Calculated properties

When CdSiAsP in Cc is calculated with r2SCAN meta-GGA, the magnetic moment is 0.00 μB/formula unit. We ran r2SCAN meta-GGA on PmCuSi in P-62m (remark: 4f moments left out) and found that its total magnetic moment per formula unit is 0.00 Bohr magnetons. We ran DFT (PBEsol) on HfZrMo2O8 in P2/m (remark: another spin order may be lower) and found that its net moment per formula unit is 4.00 μB. When Al5Fe2 in C2/m is calculated with r2SCAN meta-GGA, the net magnetic moment is 0.00 μB per formula unit. We ran r²SCAN+rVV10 on MgSb2Sn in P-4m2 and found that its net magnetic moment is 0.00 μB/formula unit. When L10 iron platinum is calculated with DFT (PBEsol), the total magnetic moment is 3.19 μB/formula unit. When Fe2Ge5Mn2Pt11 in R-3m is calculated with DFT (PBE) (remark: another spin order may be lower), the magnetic moment per formula unit is 14.94 μB. When BaCrMoTe4 in P-1 is calculated with r2SCAN meta-GGA, the magnetic moment is 0.00 μB/formula unit. We ran r2SCAN meta-GGA on AsCo2Hf2Sb in I-42d and found that its net moment per formula unit is 0.00 μB. We ran r2SCAN meta-GGA on RhRuTi2 in Fm-3m and found that its M_tot is 0.00 μB per formula unit. We ran r²SCAN+rVV10 on CuNbCO5 in P21/c and found that its magnetic moment is 0.00 μB/formula unit. We ran DFT (PBE) on Sb4Te2U3 in Immm and found that its total magnetic moment per formula unit is 1.86 μB. When FeNa2Se2 in Ibam is calculated with r2SCAN meta-GGA, the magnetic moment per formula unit is 0.00 μB. When AuInSe2 in I-42m is calculated with r2SCAN meta-GGA, the total magnetic moment is 0.00 μB/formula unit. When O4Pb2Pt in Pbam is calculated with r²SCAN+rVV10, the net moment is 0.00 μB/formula unit. We ran DFT (PBE) on BiSe3Y in P2/m and found that its magnetic moment is 0.00 μB/formula unit. When LiEu2AlSi2 in Ibam is calculated with r2SCAN meta-GGA, the net magnetic moment is 14.03 μB/formula unit. We ran r2SCAN meta-GGA on C5Y3 in P4/mmm and found that its net moment is 0.00 μB/formula unit. We ran DFT (PBE) on Heusler InNi2Zr and found that its magnetic moment is 0.00 μB per formula unit. When AlCsLiNaO3 in Cc is calculated with r2SCAN meta-GGA, the total magnetic moment is 0.00 μB/formula unit. When AlIrO6Pd in P-31c is calculated with r2SCAN meta-GGA, the total magnetic moment is 2.00 μB per formula unit. We ran r2SCAN meta-GGA on B3O8ScSi in Pna2_1 and found that its total spin moment is 0.00 μB/formula unit. When ZnSn3O4 in Fm-3m is calculated with HSE06 hybrid DFT, the net moment is 0.00 μB/formula unit. When FeSn2 in I4/mcm is calculated with r2SCAN meta-GGA, the total magnetic moment per formula unit is 0.00 μB. When Ga2HfNi in I4mm is calculated with r2SCAN meta-GGA, the total magnetic moment per formula unit is 0.00 μB. When CuRuCoNi in F-43m is calculated with r2SCAN meta-GGA (remark: another spin order may be lower), the total magnetic moment is 4.35 μB per formula unit. When Ag2Au2Np in C2/m is calculated with r2SCAN meta-GGA, the net magnetic moment is 0.00 μB/formula unit. When BaBiPt in P6_3/mmc is calculated with r2SCAN meta-GGA, the magnetic moment is 0.00 μB per formula unit. We ran r2SCAN meta-GGA on BaIrO5 in P-1 and found that its total magnetic moment is 0.00 μB per formula unit. When LiY2MgSn2Bi2 in P-4m2 is calculated with r2SCAN meta-GGA, the total spin moment is 0.00 μB/formula unit. When Co5Mn2Si in Pbam is calculated with DFT (PBEsol) (remark: doubtful: it relaxed to a cell whose proportions differ from the given one's by over 8%; another spin order may be lower), the total magnetic moment is 7.30 μB/formula unit. We ran r2SCAN meta-GGA on Ni4PSi in Pmn2_1 and found that its total magnetic moment per formula unit is 0.00 Bohr magnetons.